Within r2SCAN, for the best-conducting or the mean polarisation, MnGaAl in Amm2 (remark: above a zero of ε1 at 1.41 eV that is too damped to count) is found to have an energy of the lowest plasmon for the best-conducting or the mean polarisation of 16.13 eV.
orthorhombic Ga4InMg in Immm was studied in r²SCAN, where its absorption of a small sphere in water (400 to 700 nm) equals 5.0 μm²/μm³ and its absorption of a small sphere in water (700 to 1350 nm) equals 2.6 μm²/μm³.
Within r²SCAN, Ga7B3 in P-3m1 is found to have a formation energy of 0.2 eV/atom.
Within r2SCAN+U, orthorhombic NpInCs2Br6 in Pmmn is found to have a quadrupole coupling size (In) of 28.0 MHz and a highest NQR line (In) of 4.49 MHz.
Within r2SCAN+rVV10, rhombohedral lead zirconate in R-3 is found to have a layer electron affinity of 1.15 eV, a layer thickness between outermost nuclei of 4.46 Å, a layer strain when freed of -1.0 %, a layer spacing in the crystal of 6.13 Å and a shortest contact between layers of 3.31 Å.
orthorhombic Bi2Mg2Ba in Fddd was studied in r2SCAN+rVV10 shifted to the HSE06 gap, where its theoretical onset above band gap equals 0.49 eV, its onset of direct absorption at 10 per μm equals 1.88 eV, its direct absorption at 589 nm equals 21 per μm and its efficiency of an ideal solar cell 0.5 μm thick by direct absorption equals 17.3 %.
BaNb2O3(PO4)2 in R-3c was studied in r²SCAN, where its mean longitudinal polar phonon equals 70 meV.
Within r2SCAN+rVV10, a neutral Se-site vacancy (V(Se)) in orthorhombic CdBaSe2 in Pnma (Se-rich) is found to have a formation energy of 2.7 eV.
orthorhombic barium thorate in Pnma was studied in HSE06, where its theoretical least direct gap equals 5.54 eV.
rhombohedral Sr2SbI in R-3m was studied in HSE06, where its density equals 4.357 g/cm³, its mean distance to the nearest neighbour equals 3.349 Å, its lattice constant a equals 4.861 Å, its lattice constant c equals 23.68 Å and its mean distance from the Sb site to its 6 nearest neighbours equals 3.256 Å.
Within r²SCAN, cubic Laves phase Pt2Gd is found to have a bulk modulus of 175 GPa.
Within r²SCAN, monoclinic MnCa2Si2 in C2/m is found to have a states at the Fermi level of 0.29 per eV per atom.
monoclinic Bi2AuAgCa2 in Pm was studied in r2SCAN+rVV10, where its resistivity times mean free path along worst axis equals 413 ×10⁻¹⁶ Ω m².
MnRhPtCu in Pmmm was studied in r²SCAN, where its field gradient Vzz (Cu) equals -1.55 ×10²¹ V/m², its quadrupole coupling size (Cu) equals 8.27 MHz and its highest NQR line (Cu) equals 4.14 MHz.
Within r2SCAN shifted to the HSE06 gap, SrAg2SiSe2S2 in C2 is found to have a theoretical onset above band gap of 1.39 eV, an onset of direct absorption at 10 per μm of 3.33 eV, a direct absorption at 589 nm of 0.14 per μm and an efficiency of an ideal solar cell 0.5 μm thick by direct absorption of 6.0 %.
tetragonal Zn4Pt5Mn in P4/mmm was studied in r²SCAN, where its largest spin moment within a sphere equals 4.04 μB.